DFT results

formula; space group; system; theory; result
LaPb3; Pm-3m; -; PBEsol; "ν_H 0.310; polycrystalline longitudinal elastic wave velocity v_l 2.833 km s⁻¹; isotropic aggregate V_S 1.486 km s⁻¹; Debye temperature Θ_D from the average sound velocity 160.9 K"
Co3Cu5Mn2S8; I-42m; -; r2SCAN; "maximum local magnetic moment 3.91 μB; saturation magnetization 0.23 T; absolute value of the spin polarization at E_F 100 %"
KLuMn2Te4; Cm; -; r2SCAN; E_form -1.03 eV per atom
o-holmium manganite; -; -; r2SCAN, quasi-harmonic to first order; "direction-averaged linear expansion coefficient α_L(300 K) computed with the r2SCAN functional 8.5 ×10⁻⁶ K⁻¹; average linear thermal expansion coefficient from 300 to 1000 K calculated with r2SCAN 9.6 ×10⁻⁶ K⁻¹; average Grüneisen parameter at 300 K (r2SCAN) 1.50; α_V B_T (300 K, r²SCAN) 4.38 MPa/K"
WS2, doped with 10^20.46 cm⁻³ Nb, grown at 775 °C with anion share 1; -; -; VASP (PBEsol with hybrid band edges); "log₁₀ of the free-hole density n_h in cm⁻³ 20.46; supersaturation expressed as a chemical potential difference 0.211 eV"
Eu2InN; Cmcm; -; r2SCAN; E_form -0.92 eV per atom
H9LaRe; P-6m2; element: H; r2SCAN, harmonic; "lowest optical phonon frequency ω_opt(Γ) in r2SCAN (< 0 if imaginary) 102 cm-1; frequency of the top phonon branch at Γ at the r2SCAN level, ignoring LO-TO splitting 1963 cm-1; ω_min at cell-doubling q-points (r2SCAN, negative if imaginary) 59 cm-1; frequency of the most unstable phonon mode from r2SCAN (negative, or 0 if all modes are stable) 0 cm-1; maximum phonon frequency (r2SCAN) 1963 cm-1; average phonon frequency (r2SCAN) 940 cm-1"
NaSeTl; P4/nmm; -; r2SCAN; "minimum directional electron effective mass 0.26 m_0; effective electron mass m_n* in the direction of largest mass 0.28 m_0; electron effective mass for density of states calculations 0.68 m_0; CB to CB+1 separation ΔE at the CBM k-point 0.72 eV; minimum interband spacing to the next-higher band over near-edge electron states 0.27 eV; lowest hole effective mass in any crystal direction 0.69 m_0"
F2O3ScTa; Pba2; -; G0W0 with the Bethe-Salpeter equation (from r2SCAN); "lowest direct exciton energy (G0W0+BSE) 4.63 eV; calculated E_b of the optical-gap exciton 0.94 eV"
BaHf2O6Ra; Fm-3m; -; DD-r2SCANH with spin-orbit coupling; calculated bandgap energy 6.03 eV
Cu2Mg3Sn3; Imm2; compare: mixture; RPBE; "RPBE equilibrium volume 22.92 Å³ per atom; RPBE enthalpy of formation ΔH_f at 0 K -0.090 eV per atom"
Hg3Mg4P2; P-3m1; wavelength: 532, thickness: 10; PBEsol, from the optical spectrum; ħω_p (Drude) 4.11 eV